DFT results

compound & symmetry & method & remark & result \\
\hline
Tl$_5$GaS$_4$ & Pmmn, No. 59 & r²SCAN+rVV10 & - & unit-cell volume (20 atoms) 578.8 Å³; volume per atom 28.94 Å³ \\
Hf$_5$Bi$_4$ & I4/m, No. 87 & DFT (r2SCAN) & - & conventional cell volume (Z = 2) 473.8 Å³ \\
La$_3$Pt$_2$CuIn$_3$ & P$\bar{6}$2m, No. 189 & DFT (r2SCAN) & - & unit cell volume (9 atoms) 214.1 Å³; volume per atom 23.79 Å³ \\
Nb$_6$NiRh & Pm$\bar{3}$, No. 200 & DFT (r2SCAN) & - & unit cell volume 133.4 Å³; number of formula units Z 1 \\
rutile titanium dioxide & P4$_2$/mnm, No. 136 & DFT (PBEsol) & - & volume of the unit cell (Z = 2) 62.11 Å³; volume per atom 10.35 Å³ \\
Cs$_2$Hg$_6$S$_7$ & P4$_2$nm, No. 102 & RPBE & - & cell volume V (Z = 2) 942.9 Å³; volume per atom 31.43 Å³ \\
K$_2$ScTa$_2$O$_8$ & P4/mmm, No. 123 & MACE-MPA-0 (machine-learned potential) & - & cell volume (13 atoms) 204.0 Å³ \\
Pb$_4$SnS$_4$Se & R3m, No. 160 & SevenNet-l3i5 (machine-learned potential) & - & conventional cell volume (hexagonal axes) 818.2 Å³; number of atoms in the cell 30; volume per atom 27.27 Å³ \\
CsFeF$_3$ & C2/c, No. 15 & r²SCAN+U & - & unit-cell volume 980.4 Å³; number of atoms in the cell 60; volume per atom 16.34 Å³ \\
Ga$_5$PAs$_4$ & Cm, No. 8 & GFN1-xTB (tight binding) & - & unit cell volume 473.7 Å³; number of formula units Z 2 \\
Ru$_7$Co & P$\bar{6}$m2, No. 187 & MACE-MPA-0 (machine-learned potential) & - & conventional cell volume (8 atoms) 108.5 Å³ \\
Sr$_3$TeS$_6$ & C2/m, No. 12 & SevenNet-0 (machine-learned potential) & - & unit cell volume (20 atoms) 539.8 Å³ \\
D022 TaAl3 & I4/mmm & DFT (PBE) & - & unit-cell volume (Z = 2) 127.9 Å³ \\
Sc$_2$TiPt$_5$ & P4/mmm, No. 123 & DFT (PBE) & - & cell volume V 130.8 Å³; number of atoms in the cell 8 \\
RbLuW2O8 & Pccm & r²SCANh & - & unit cell volume (Z = 2) 360.5 Å³; volume per atom 15.02 Å³ \\
SnWO$_5$ & Pmc2$_1$, No. 26 & DFT (PBEsol) & - & cell volume 230.3 Å³; number of formula units Z 2; volume per atom 16.45 Å³ \\
AgInSn & Amm2, No. 38 & DFT (PBEsol) & - & volume of the conventional unit cell 134.6 Å³; number of formula units Z 2 \\
Fe$_2$GaSi & P4/mmm, No. 123 & MACE-MPA-0 (machine-learned potential) & - & cell volume (4 atoms) 44.71 Å³ \\
Cd$_4$ZnS$_5$ & I$\bar{4}$, No. 82 & DFT (PBEsol) & - & unit-cell volume 471.2 Å³; number of formula units Z 2; volume per atom 23.56 Å³ \\
MnSnAl & P4$_2$/mmc, No. 131 & AM05 & - & unit cell volume 105.1 Å³; number of atoms in the cell 6 \\
K3V2Cl9 & P63/mmc & r²SCAN+U+rVV10 & - & conventional cell volume 704.8 Å³; number of formula units Z 2 \\
Se & P3121 & PBE+D3(BJ) & - & cell volume V 73.30 Å³; number of atoms in the cell 3 \\
KPaVO$_5$ & C2/c, No. 15 & DFT (r2SCAN) & - & unit cell volume 527.4 Å³; number of atoms in the cell 32; volume per atom 16.48 Å³ \\
InBAsBi & R3m, No. 160 & PET-OMat-S (machine-learned potential) & - & unit-cell volume (hexagonal axes) 305.8 Å³; number of atoms in the cell 12 \\
ZnSnO2 & Imma & optB88-vdW & - & unit cell volume 275.3 Å³; number of formula units Z 4 \\
Cu$_3$Zn & P6$_3$/mmc, No. 194 & DFT (LDA) & - & volume of the conventional unit cell (8 atoms) 91.13 Å³; volume per atom 11.39 Å³ \\
Rb$_2$Tl$_2$PbO$_6$ & C2/m, No. 12 & DFT (r2SCAN) & - & conventional cell volume (Z = 2) 396.0 Å³ \\
Sr$_3$Au$_2$O$_4$ & P$\bar{3}$m1, No. 164 & DFT (r2SCAN) & - & volume of the unit cell 188.5 Å³; number of formula units Z 1; volume per atom 20.95 Å³ \\
ordered AlP$_{0.8}$As$_{0.2}$ & Imm2, No. 44 & PBEsol+D3(BJ) & - & unit cell volume (20 atoms) 409.7 Å³ \\
Ta$_4$WFe & P4/mmm, No. 123 & DFT (r2SCAN) & - & cell volume V 98.82 Å³; number of atoms in the cell 6 \\
CdPbF$_6$ & R$\bar{3}$, No. 148 & hybrid DFT (HSE06) & doubtful: it relaxed to a cell whose proportions differ from the given one's by over 8% & unit cell volume (hexagonal axes) 426.7 Å³; number of atoms in the cell 24 \\
Li$_3$PSSe$_3$ & Cm, No. 8 & PET-OMAD-S (machine-learned potential) & - & unit cell volume 344.5 Å³; number of atoms in the cell 16; volume per atom 21.53 Å³ \\